Computed values

CsAsTe2 in #127 | PET-MAD-S 1.6 (machine-learned potential) | unit cell volume (8 atoms): 317.7 Å³
silver in #225 | AM05 | unit cell volume (4 atoms): 66.57 Å³
strontium disilicide in #212 | PET-OMAD-S (machine-learned potential) | unit cell volume (Z = 4): 273.3 Å³ | volume per atom: 22.78 Å³
RbNaTeO3 in #14 | r2SCAN+rVV10 | unit cell volume: 428.4 Å³ | number of atoms in the cell: 24
Fe3Zn in #139 | optPBE-vdW | unit cell volume (Z = 2): 97.51 Å³
FeIrCdPb in #99 | SevenNet-l3i5 (machine-learned potential) | unit cell volume (Z = 1): 71.48 Å³
LiAgGa2Te4 in #82 | r2SCAN+SOC | unit cell volume: 485.7 Å³ | number of atoms in the cell: 16
zinc metaborate in #14 | r2SCAN | unit cell volume: 236.3 Å³ | number of atoms in the cell: 28
BaSr4Nb4O15 in #156 | MACE-MPA-0 (machine-learned potential) | unit cell volume: 340.6 Å³ | number of formula units Z: 1
Ca2BiVO6 in #36 | r2SCAN | unit cell volume: 587.6 Å³ | number of formula units Z: 4 | volume per atom: 14.69 Å³
ZrSn2O in Cmmm | PBEsol | unit cell volume (16 atoms): 313.5 Å³ | volume per atom: 19.60 Å³
cubic K2PtBr6 in Fm-3m | r2SCAN+D3 | unit cell volume (36 atoms): 1076 Å³